Simulation summary

[r²SCAN+U] Sr2Cr2O7 (No. 2): other spins edge below the valence band top = 2.09 eV, other spins edge above the conduction band bottom = 0.83 eV
[r2SCAN] EuBN2 (R-3c): log moment slope with log volume = 0.21, hydrostatic bulk modulus = 119 GPa
[r2SCAN] SrAl2GeO6 (No. 15): nearest neighbours (Ge–O) = 1.73 Å, nearest neighbours (Al–O) = 1.75 Å, nearest neighbours (Sr–O) = 2.49 Å
[r²SCAN+rVV10] KCoO2 (No. 129), (001) in-plane biaxial strain of -2% (remark: not the ground state): magnetic moment = 1.00 μB/atom
[r2SCAN] V7W (No. 166): states at the Fermi level = 1.18 per eV per atom
[r²SCAN+rVV10] C10H8O6Pb (No. 15): shear modulus = 12.8 GPa, Young's modulus = 32.7 GPa, Poisson ratio = 0.28, density = 2.99 g/cm³, hydrostatic bulk modulus = 21.0 GPa, universal anisotropy index = 1.8
[r2SCAN] CaYNi2Ge4 (No. 38): elastic constant (C44) = 43.3 GPa, elastic constant (C55) = 63.1 GPa, elastic constant (C66) = 46.6 GPa
[r2SCAN] Sr2La2Sc2GeSiO12 (No. 146), H in an interstitial position: binding energy of one added H atom = -3.07 eV, volume that one added H atom takes up = 5.3 Å³, change of the cell's net moment with one H atom added = 1 μB